| formula | space group | theory | vibrational free energy (50 K) [meV/atom] | vibrational free energy (100 K) [meV/atom] | vibrational free energy (200 K) [meV/atom] | vibrational free energy (298 K) [meV/atom] | vibrational free energy (600 K) [meV/atom] | vibrational free energy (1000 K) [meV/atom] |
|---|---|---|---|---|---|---|---|---|
| hexagonal SrCo6O11 | No. 194 | r2SCAN+U | 79 | 78 | 73 | 61 | -9 | -156 |
| rhombohedral Mg3Al2Se6 | No. 146 | r2SCAN+rVV10 | 37 | 33 | 14 | -14 | -144 | -374 |
| AgInS2 | R-3m | r²SCAN | 26 | 21 | -3 | -38 | -187 | -445 |
| CsSmCdTe3 | Cmcm | r2SCAN+rVV10 | 14 | 5 | -29 | -74 | -259 | -565 |
| Ba2La2NiTe2O12 | R-3 | r2SCAN+U | 60 | 58 | 46 | 27 | -69 | -253 |
| monoclinic zirconium molybdate (ZrMo2O8) | No. 12 | r2SCAN+rVV10 | 71 | 69 | 58 | 40 | -51 | -226 |
| hexagonal Ta5N6 | No. 193 | r²SCAN | 70 | 68 | 59 | 42 | -43 | -211 |
| monoclinic Ca2MnRhO6 | No. 11 | r2SCAN+U | 63 | 62 | 55 | 40 | -43 | -210 |